Simulation summary

r²SCAN predicts that Co$_4$RhIr$_3$ [C2/m, No. 12] has a rhodium electric field gradient (EFG) asymmetry parameter of 0.95.
r²SCAN gives Mg$_6$PdAu [I4/mmm, No. 139] a palladium electric field gradient (EFG) asymmetry parameter of 0.00.